Computed values

Q: What does r²SCAN give for rhombohedral Sc8As4PS3 (R-3m, rhombohedral)?
A: The superconducting temperature at other mu star (0.10) is 0.00 K and the superconducting temperature at other mu star (0.16) is 0.00 K.

Task: estimate the r²SCAN result for orthorhombic ZrCuGe (Pnma, orthorhombic).
Answer: superconducting temperature at other mu star (0.10) 0.00 K and superconducting temperature at other mu star (0.16) 0.00 K

Q: What does r²SCAN give for cubic Zr4BN3 (Pm-3m, cubic)?
A: The superconducting temperature at other mu star (0.10) is 7.8 K and the superconducting temperature at other mu star (0.16) is 3.4 K.

Task: estimate the PBEsol with spin–orbit coupling result for cubic MgPdSn (F-43m, cubic).
Answer: superconducting temperature at other mu star (0.10) 0.11 K and superconducting temperature at other mu star (0.16) 0.00 K

Q: What does r²SCAN give for tetragonal tungsten silicide?
A: The superconducting temperature at other mu star (0.10) is 0.00 K and the superconducting temperature at other mu star (0.16) is 0.00 K.

Q: What does r²SCAN give for monoclinic Ba2ZnIn3 (Cm, monoclinic)?
A: The superconducting temperature at other mu star (0.10) is 0.65 K and the superconducting temperature at other mu star (0.16) is 0.13 K.

Task: estimate the r²SCAN result for cubic TaRu3 (Pm-3m, cubic).
Answer: superconducting temperature at other mu star (0.10) 8.0 K and superconducting temperature at other mu star (0.16) 4.6 K